Computed values

With r2SCAN, we obtain for Sc₃CSb (Pm-3m, #221) a scattering efficiency of the strongest Raman line of 0 ×10⁻⁹ per cm per sr and a total Raman efficiency S_tot of 0 ×10⁻⁹ per cm per sr.
Calculations on antiperovskite Mn₃SnN with r2SCAN yield a scattering efficiency of the strongest Raman line of 0 ×10⁻⁹ per cm per sr and a total Raman efficiency S_tot of 0 ×10⁻⁹ per cm per sr.